{"formula": "HfIrGe2", "sg": "P4/nmm", "xc": "HSE06", "lowest optical phonon frequency at Γ (imaginary shown as negative) [cm-1]": 82.48}
{"formula": "tetragonal rutile SnO2", "case": "-2.4% (100) biaxial strain", "xc": "PBEsol", "lowest optical phonon frequency at Γ (imaginary shown as negative) [cm-1]": 110.1}